Simulation summary

r2SCAN gives NbInRa₂O₆ in Fm3̄m, No. 225 a highest NQR line (O) of 0.799 MHz.